DFT results

Sr3Ru2Sn7 (No. 65); r2SCAN; bulk modulus 61 GPa
Sr2CaInC (No. 123); HSE06; lowest optical phonon at the zone centre (negative if imaginary) 50.12 cm⁻¹
actinium bromide (10-11)/potassium lutetium sulfide (10-14) stack; r2SCAN+rVV10 with HSE06 band edges; valence offset (film less substrate) -1.69 eV; conduction offset (film less substrate) -0.04 eV
tetragonal CsPb2Br5; r2SCAN+rVV10; electron mass (in the ab plane) 0.36 m_e; electron mass (along c) 21 m_e
In5AlP4Sb2 (No. 6); PET-OMAD-S (machine-learned potential); lowest optical phonon at the zone centre (negative if imaginary) 30.66 cm⁻¹
amorphous Sb23As17P9Se51; r2SCAN+rVV10 (remark: a learned potential made the glass); harmonic heat capacity (100 K) 0.212 J/(g K); harmonic heat capacity (150 K) 0.249 J/(g K); harmonic heat capacity (200 K) 0.267 J/(g K); harmonic heat capacity (250 K) 0.277 J/(g K); harmonic heat capacity (300 K) 0.283 J/(g K); harmonic heat capacity (400 K) 0.289 J/(g K)
Mg30MnAlO32 (No. 123); r2SCAN+U; magnetisation 0.078 T
Ti3WRh2 (No. 123); r2SCAN; permittivity at 633 nm (ε1) -3.7; permittivity at 633 nm (ε2) 25
SrSm2Al2O7 (I4/mmm); r2SCAN; electron Frohlich coupling 2.26; electron polaron binding 158 meV; electron polaron mass 0.93 m_e
Rb2SeBr4 (I4/mmm); SevenNet-l3i5 (machine-learned potential) (remark: without LO-TO splitting); highest zone-center phonon 170 cm-1
CoGa3 (No. 62); r2SCAN; mean interband ε2 from 800 to 2500 nm 27
Rb2U2S5 (No. 64); r2SCAN+rVV10; volume 25.9 Å³/atom
pyrargyrite (silver thioantimonite) (No. 161); r2SCAN; strongest infrared line 243 cm-1; strongest infrared line's intensity 416 km/mol; total infrared intensity 1290 km/mol; highest polar longitudinal frequency 330 cm-1
ordered Hg0.75Cd0.25Te (No. 215), temperature: 300; HSE06; lattice thermal conductivity in its best direction at 300 K by the Boltzmann equation in HSE06 1.10 W/(m K); mean lattice thermal conductivity with one isotope of each element at 300 K by the Boltzmann equation in HSE06 1.11 W/(m K); share of the heat-carrying phonons' scattering that is by four-phonon collisions at 300 K by the Boltzmann equation in HSE06 37.0 %; free path beyond which half of the heat is carried at 300 K by the Boltzmann equation in HSE06 33.3 nm; lattice thermal conductivity along a at 300 K by the Boltzmann equation in HSE06 1.10 W/(m K); lattice thermal conductivity along b at 300 K by the Boltzmann equation in HSE06 1.10 W/(m K)
trigonal silicon nitride (10-10) covered by tantalum diarsenide (100); r2SCAN+rVV10 with HSE06 band edges (remark: this method failed a lab check: a barrier's change between two metals on one substrate); electron barrier 4.13 eV; hole barrier 2.01 eV
Y4MgAl2 (R-3m); r2SCAN; elastic constant (C11) 93.2 GPa; elastic constant (C12) 44.1 GPa; elastic constant (C13) 22.0 GPa; elastic constant (C33) 98.0 GPa; elastic constant (C44) 32.1 GPa; elastic constant (C14) -3.6 GPa